Calculated properties

| Crystal | Symmetry | System | Method | Remark | Result |
|---|---|---|---|---|---|
| C5H4N6O4 | Pca21 | - | r2SCAN+rVV10 | - | nearest neighbours (H–N) 1.05 Å; nearest neighbours (C–H) 1.09 Å; nearest neighbours (O–N) 1.22 Å; nearest neighbours (C–N) 1.30 Å; nearest neighbours (C–O) 1.34 Å |
| Sc2SeS | R3m | - | r²SCAN | - | bulk modulus 97 GPa |
| amorphous 67HfO₂–26SiO₂–7ZrO₂ (mol%) | - | - | r2SCAN+rVV10 | a learned potential made the glass | density 7.196 g/cm³; Young's modulus 115.523 GPa; mean coordination of the cations 5.725; mean bond length 2.019 Å; formation energy -3.491 eV/atom |
| Ga₄Sc₃Zn₂ | C2/m | - | r²SCAN | - | mean Bader charge (Sc) 1.45 e; mean Bader charge (Zn) -0.56 e; mean Bader charge (Ga) -0.81 e |
| LiInRh4O8 | F-43m | electrons | r2SCAN + SOC | The undoped crystal's own electrons and holes change the coefficient by 10 μV/K or more up to 10¹⁸ per cm³ at 900 K, and the second set's often at heavier doping and lower temperature too. Those values hang on the gap, and on giving electrons and holes the same relaxation time. r2SCAN usually makes a gap too narrow. HSE06 gives these bands a gap of 2.36 eV | Seebeck coefficient at 300 K (doping 1e+18 per cm³) -506 μV/K; Seebeck coefficient at 300 K (doping 1e+19 per cm³) -310 μV/K; Seebeck coefficient at 300 K (doping 1e+20 per cm³) -134 μV/K; Seebeck coefficient at 300 K (doping 1e+21 per cm³) -36 μV/K |
| Fe3MoO6 | Cm | - | r2SCAN+U | - | volume 11.7 Å³/atom |
| Ga₆InZn₂ | C2/m | - | r²SCAN | - | plasma frequency 7.58 eV; rms Fermi velocity 11.0 ×10⁵ m/s; resistivity times mean free path 10.1 ×10⁻¹⁶ Ω m²; lowest plasma frequency 5.99 eV; highest plasma frequency 8.72 eV; resistivity times mean free path along best axis 8.24 ×10⁻¹⁶ Ω m² |
| D022 NbAl3 | I4/mmm | - | r²SCAN | - | mean Bader charge (Nb) -0.59 e; mean Bader charge (Al) 0.20 e |
| Zn2InSbO6 | R3 | holes | HSE06 + SOC | - | Seebeck coefficient at 300 K (doping 1e+18 per cm³) 789 μV/K; Seebeck coefficient at 300 K (doping 1e+19 per cm³) 590 μV/K; Seebeck coefficient at 300 K (doping 1e+20 per cm³) 393 μV/K; Seebeck coefficient at 300 K (doping 1e+21 per cm³) 200 μV/K |
| Al₂Pd | Fm3̄m | - | r²SCAN | - | density of states within about 0.2 eV of the Fermi level 0.368 states/eV per atom; mean Fermi velocity 11.06 10⁵ m/s; shear modulus (Hill average) 38.46 GPa; Young's modulus (Hill average) 104.4 GPa; elastic constant C11 164.7 GPa; elastic constant C12 99.80 GPa |
| BaO₆TeTi | P3̄1c | T = 600 K | r²SCAN | - | frequency below which heat is carried in 100 nm grains (50%) 66 cm-1; frequency below which heat is carried in 100 nm grains (90%) 254 cm-1 |
| beta-CK₂O₃ | - | copper interstitial defect | DD-RSH-CAM | further charges may be stable | transition level above valence band (+1/-1) 6.31 eV; transition level below conduction band (+1/-1) 2.67 eV |